Simulation summary

compound & space group & case & theory & remark & result \\
\hline
monoclinic SnTiTe6 & C2/m, No. 12 & - & r2SCAN+rVV10 & - & 11 component of the elastic stiffness tensor in Voigt notation 29.0 GPa; 12 component of the elastic stiffness tensor in Voigt notation 11.3 GPa; 13 component of the elastic stiffness tensor in Voigt notation 12.3 GPa; 22 component of the elastic stiffness tensor in Voigt notation 86.2 GPa; 23 component of the elastic stiffness tensor in Voigt notation 17.0 GPa; 33 component of the elastic stiffness tensor in Voigt notation 45.7 GPa \\
orthorhombic WYN3 & Cmcm, No. 63 & - & DFT-r2SCAN & - & 11 component of the elastic stiffness tensor in Voigt notation 332 GPa; 12 component of the elastic stiffness tensor in Voigt notation 125 GPa; 13 component of the elastic stiffness tensor in Voigt notation 104 GPa; 22 component of the elastic stiffness tensor in Voigt notation 221 GPa; 23 component of the elastic stiffness tensor in Voigt notation 60.8 GPa; 33 component of the elastic stiffness tensor in Voigt notation 313 GPa \\
hexagonal TaMgN2 & P63/mmc, No. 194 & - & DFT-r2SCAN & - & bulk modulus B0 241 GPa \\
AsP & P-3m1 & - & r2SCAN+rVV10 & - & perceptual lightness L* 65; colour parameter a* 1; b* (CIELAB color) -2; CIELAB chroma C* 3 \\
K6IBr5 & C2/m & - & r2SCAN+rVV10 & - & K–Br nearest-neighbor distance 3.21 angstrom; K–I nearest-neighbor distance 3.41 angstrom \\
cubic perovskite ZnAgF3 & - & - & DFT-r2SCAN & - & ε∞ 2.85; refractive index 1.69; double refraction 0.000; sub-gap reflectivity R 0.066; αel 5.76 Å³ per formula unit; ωLO,max 528 cm⁻¹ \\
hexagonal W3Te2Se4 & P-6m2, No. 187 & V_Se defect, 2g (0, 0, 0.25), in the defect's most favourable growth limit & r2SCAN+rVV10 with HSE06 band edges & further charges may be stable & defect formation energy at mid-gap 2.66 eV \\
tetragonal CoCaAs2 & P4/nmm, No. 129 & - & DFT-r2SCAN & - & EFG Vzz (Ca) -0.96 ×10²¹ V/m²; calcium electric field gradient (EFG) asymmetry parameter 0.31; Ca quadrupolar coupling magnitude 0.951 MHz; highest nuclear quadrupole resonance frequency of calcium 0.202 MHz; EFG Vzz (Co) 1.83 ×10²¹ V/m²; cobalt electric field gradient (EFG) asymmetry parameter 0.26 \\
triclinic Mn3TlS5 & P-1, No. 2 & - & DFT-r2SCAN & - & density of states at the Fermi level 0.12 per eV per atom \\
tetragonal In4Ni15Si & P4/mmm, No. 123 & - & DFT-r2SCAN & - & EFG Vzz (Si) -0.22 ×10²¹ V/m²; silicon electric field gradient (EFG) asymmetry parameter 0.00 \\
hawleyite (CdS) & - & In_Cd defect, under the most favorable growth conditions for the defect & r2SCAN with HSE06 band edges & further charges may be stable & defect formation energy at mid-gap -0.66 eV \\
triclinic C6H12Ga4O18P6 & P-1, No. 2 & - & r2SCAN with spin–orbit coupling & - & valence-band spin-splitting energy 0.00 meV; valence-band spin-splitting constant 0.00 eV Å; spin splitting of the conduction band 0.00 meV; CB spin-splitting coefficient α 0.00 eV Å \\
NbVSi2As2 & P4mm & - & DFT-r2SCAN & - & ρλ along the worst axis 53.0 ×10⁻¹⁶ Ω m² \\
monoclinic Nb5TiC4 & C2/m, No. 12 & - & DFT-r2SCAN & - & shear elastic modulus 115 GPa; Young's modulus 296 GPa; Poisson's ratio 0.29; mass per unit volume 7.24 g/cc; bulk modulus (K) 235 GPa; elastic anisotropy index Aᵁ 0.28 \\
MAX-phase AlTi2N & - & at 300 kelvin & DFT-r2SCAN & - & Λ_median of heat-carrying phonons 52 nm; median phonon group velocity (heat-carrying modes) 3.7 km s⁻¹; median relaxation time of heat-carrying phonons 14 ps \\
tetragonal Ru6Th2C5 & P4/mbm, No. 127 & - & DFT-r2SCAN & - & bulk modulus B0 257 GPa \\
monoclinic C6H8P2O4 & P21/c, No. 14 & - & HSE06+D3(BJ) & - & E_form -0.35 eV per atom \\
hexagonal Zn5Ce & P6/mmm, No. 191 & - & DFT-r2SCAN & - & net spin moment 0.00 μB per atom \\
monoclinic NaYbB4H16 & C2/c, No. 15 & - & DFT-r2SCAN & - & ⟨V_Bader⟩(Na) 10.3 Å3; ⟨V_Bader⟩(Yb) 13.3 Å3; ⟨V_Bader⟩(B) 3.9 Å3; ⟨V_Bader⟩(H) 10.8 Å3 \\
Sc4Zr3O12 & P1 & electrons & r2SCAN with spin–orbit coupling & - & Seebeck coefficient (1e+18 cm⁻³ doping, 600 K) -741 μV/K; Seebeck coefficient (1e+19 cm⁻³ doping, 600 K) -543 μV/K; Seebeck coefficient (1e+20 cm⁻³ doping, 600 K) -345 μV/K; Seebeck coefficient (1e+21 cm⁻³ doping, 600 K) -156 μV/K \\
Na2LiMnBr6 & P1 & - & r2SCAN+U+rVV10 & - & effective mass mn* for electrons 5° away from [1−10] 2.9 mₑ; effective mass mn* for electrons 10° away from [111] 5.6 mₑ; effective mass mn* for electrons 24° away from [11−1] 29 mₑ \\
orthorhombic Zr2Hf & Cmcm, No. 63 & - & DFT-r2SCAN & - & reflectivity (450 nm) 60 %; reflectivity (550 nm) 63 %; reflectivity (633 nm) 60 %; reflectivity (650 nm) 60 % \\
cubic SrZrO3 (100)/HfPdSn (100) heterojunction & - & - & r2SCAN+rVV10 with HSE06 band edges & - & hole barrier from the film into the substrate -3.27 eV; electron barrier from the substrate into the film 1.00 eV \\
rhombohedral CdHgS2 & R3m, No. 160 & - & r2SCAN+rVV10 & - & shear elastic modulus 14.5 GPa; Young's modulus 40.4 GPa; Poisson's ratio 0.39; mass per unit volume 6.19 g/cc; bulk modulus (K) 62.5 GPa; elastic anisotropy index Aᵁ 1.6 \\
orthorhombic TaTl5S4Cl2 & Amm2, No. 38 & - & r2SCAN+rVV10 & - & calculated energy gap 1.98 eV \\
tetragonal AlIr5Y2B2 & P4/mbm, No. 127 & - & DFT-r2SCAN & - & ⟨V_Bader⟩(Y) 12.2 Å3; ⟨V_Bader⟩(Ir) 19.7 Å3; ⟨V_Bader⟩(Al) 5.6 Å3; ⟨V_Bader⟩(B) 6.9 Å3 \\
orthorhombic PbCdGeO4 & Pmc21, No. 26 & - & DFT-r2SCAN & - & mass per unit volume 7.747 g/cc; average nearest-neighbor distance 2.088 angstrom; lattice parameter a 3.295 angstrom; unit-cell parameter b 9.927 angstrom; cell parameter along the c axis 5.979 angstrom; average distance from the Pb site to its 6 nearest neighbors 2.202 angstrom \\
monoclinic ZrO2 & - & Hf_Zr-La_Zr associate & DFT-HSE06 & shallow levels aren't counted & highest stable charge state 2 e; most negative thermodynamically stable charge state -1 e \\
monoclinic AlSc2Na3Se6 & C2/m, No. 12 & - & DFT-r2SCAN & - & Al quadrupolar coupling magnitude 0.914 MHz; highest nuclear quadrupole resonance frequency of aluminum 0.271 MHz \\
marcasite FeTe2 & Pnnm & holes & r2SCAN with spin–orbit coupling & The undoped crystal's own electrons and holes change the coefficient by 10 μV/K or more up to 10¹⁹ per cm³ at 600 K and up to 10²⁰ at 900 K, and the second set's often at heavier doping and lower temperature too. Those values hang on the gap, and on giving electrons and holes the same relaxation time. r2SCAN usually makes a gap too narrow & Seebeck coefficient (1e+18 cm⁻³ doping, 600 K) 240 μV/K; Seebeck coefficient (1e+19 cm⁻³ doping, 600 K) 328 μV/K; Seebeck coefficient (1e+20 cm⁻³ doping, 600 K) 171 μV/K; Seebeck coefficient (1e+21 cm⁻³ doping, 600 K) 65 μV/K \\
monoclinic Pd3La2Ge2 & C2/m, No. 12 & - & DFT-r2SCAN & - & calculated energy gap 0.00 eV \\
Ag2GeS3 & Imm2 & electrons & HSE06 with spin–orbit coupling & - & maximum PF/τ at 300 K with a Seebeck coefficient of at least 100 μV/K in magnitude 1.9 ×10¹⁰ W/(m K² s); maximum PF/τ at 600 K with a Seebeck coefficient of at least 100 μV/K in magnitude 23 ×10¹⁰ W/(m K² s) \\